Computed values

1. Ba2S3Zn [Pnma]: r2SCAN+rVV10 effective electron mass in the b direction 0.30 m0, a-axis electron effective mass 0.58 m0, m_e*[001] 0.85 m0
2. CoFeO6Sb [P-31c]: r2SCAN+U electron band mass 1.20 m0
3. Sb (0001) in contact with Si-terminated Mo3Si (110): r2SCAN+rVV10 work of separation 1.24 J/m^2, min(W_sep, 2γ_metal) 0.60 J/m^2, wetting angle 0 °, interface spacing 2.08 Å
4. orthorhombic CaO3Zr [Pnma], O self-interstitial (O_i), optimal growth conditions for forming the defect: r2SCAN with HSE06 band edges formation energy for E_F in the middle of the band gap 2.02 eV
5. Sr2FeSbO6 [C2/m]: hybrid DFT (HSE06) magnitude of the largest Fe magnetic moment within atomic spheres 4.05 μ_B
6. Ag2Al3La2 [C2/m]: DFT (r2SCAN) CIELAB lightness L* 81, CIELAB a* (+ red, − green) -1, b* (CIELAB color) 1, chroma in the CIE L*a*b* colour space 1
7. TiV2W [Fm-3m]: DFT (r2SCAN) slope of ln(magnetic moment) vs. ln(volume) 3.31, bulk modulus −V(∂P/∂V) 165 GPa
8. CsGeB3O7 [Pna21], on the r2SCAN structure: r2SCANh theoretical direct gap E_g^dir 6.45 eV [experiment: band gap = 5.76 eV]
9. Zr3Hf2TiGe2Si [Amm2]: DFT (PBEsol) volume per atom 18.6 Å³/atom
10. Bi15O48SrTi12 [P1]: hybrid DFT (HSE06) theoretical E_g (with SOC) 0.78 eV
11. GaMgPtRu [F-43m]: DFT (r2SCAN) Ru 4d orbital occupancy per atom 7.8, occupied Ru 4d band centre relative to E_F -1.71 eV, Pt 5d orbital occupancy per atom 9.1, occupied Pt 5d band centre relative to E_F -3.68 eV, Ga 4s orbital occupancy per atom 1.2, occupied Ga 4s band centre relative to E_F -7.34 eV
12. F4GeZn [P-1]: r2SCAN+rVV10 bulk-to-shear modulus ratio 1.47, longitudinal wave velocity 3.60 km s⁻¹, shear-wave speed c_s 2.15 km s⁻¹, mean sound speed 2.38 km s⁻¹, characteristic Debye temperature Θ 301 K, amorphous limit of the lattice thermal conductivity 0.79 W/m-K
13. PtIn2 (111) (Fm-3m) on a Ga2Te5 (100) (I4/m) substrate: r2SCAN+rVV10 with HSE06 band edges (remark: this method failed a lab check: a barrier's change between two metals on one substrate) electron barrier height 1.14 eV, hole barrier height 0.36 eV
14. Fe3IrSi4Y4 [P-4m2]: DFT (r2SCAN) Si 3p orbital occupancy per atom 3.1, occupied Si 3p band centre relative to E_F -3.26 eV
15. Na3AmBi2 [P-3m1]: hybrid DFT (HSE06) theoretical band gap E_g 0.00 eV
16. ordered Cs0.5K0.5H [R3m]: DFT (PBEsol) K_0 12 GPa
17. Ag5Ti2 [I4/mmm], uniaxially strained by -0.75% along [100]: DFT (r2SCAN) c-axis lattice parameter 28.91 Å, density 8.770 g/cm3, average nearest-neighbor distance 2.851 Å, shortest center-to-vertex distance in the Ag coordination polyhedron 2.877 Å, maximum first-shell bond length around silver 2.940 Å, mean strain normal to the load axis 0.291 %
18. BaVO2H [P4/mmm]: SOGGA minimum optical phonon frequency ω_min at the Γ point (imaginary modes negative) 167.5 cm-1
19. O5PW [P212121]: hybrid DFT (HSE06) theoretical direct gap E_g^dir 1.13 eV
20. La3Ru2Sn7 [P2/m], Al substituting for Sn (site 2 of 4), 1 in 14: r2SCAN+SOC mean density of states in a window of roughly ±0.4 eV centred on E_F 0.596 states/eV per atom
21. Bi2EuLi3S6 [C2/m]: DFT (PBEsol) volume per atom 20.6 Å³/atom
22. Br4LiNaSn [Imma]: r2SCAN+rVV10 average partial charge on sodium by Bader partitioning 0.87 e, average partial charge on lithium by Bader partitioning 0.90 e, average partial charge on tin by Bader partitioning 1.19 e, average partial charge on bromine by Bader partitioning -0.74 e
23. GeNi2 [P63/mmc], Ta replacing Ge (Ta_Ge), x_Ta = 16.7%: DFT (r2SCAN) unit-cell parameter a 4.031 Å, c-axis lattice parameter 5.012 Å, average nearest-neighbor distance at the 11-coordinate dopant site 2.554 Å, change in cell volume per atom 2.208 %
24. GePt6Rh [Fmmm]: DFT (r2SCAN) CIELAB lightness L* 87, CIELAB a* (+ red, − green) 0.00, b* (CIELAB color) 4, chroma in the CIE L*a*b* colour space 4
25. Ca2PI [R-3m]: r2SCAN+rVV10 density 3.38 g/cm3, energy relative to competing phases -67 meV/atom, E_coh 4.00 eV/atom
26. CoNi9Zn2 [P4/mmm]: DFT (r2SCAN) hyperbolic bandwidth 0.00 eV, mean interband ε″ (800–2500 nm) 63
27. Au3C3Sc4Y2 [C2/c]: DFT (r2SCAN) nearest-neighbour Sc–C distance 2.28 Å, nearest-neighbour Y–C distance 2.51 Å, nearest-neighbour Sc–Au distance 2.87 Å
28. HfNSc [Cmmm]: DFT (r2SCAN) net spin moment 0.00 μ_B/atom
29. Dy3InS6(110) surface [Pnnm], S (out of In2S4) termination above S, from the bulk band edges: DFT (r2SCAN) (remark: 4f levels left out) CBM depth below vacuum 4.67 eV
30. Mg2O6Rb2Te [C2/m]: DFT (r2SCAN) theoretical smallest direct gap including spin–orbit coupling (SOC) 4.02 eV
31. Br5Cl2Cs3Sr2 [I4/mmm]: hybrid DFT (HSE06) theoretical direct gap E_g^dir 5.73 eV, theoretical E_g (with SOC) 5.45 eV
32. K3NdTb2Te6 [C2/m]: r2SCAN+rVV10 shifted to the HSE06 gap (remark: 4f levels left out) theoretical absorption onset relative to the band gap 0.88 eV, direct absorption edge (α = 10 μm⁻¹) 2.87 eV, optical absorption coefficient for vertical transitions at a wavelength of 589 nm 0.00 per μm, limiting efficiency of a 0.5-micrometre-thick solar cell based on the direct absorption spectrum 5.0 %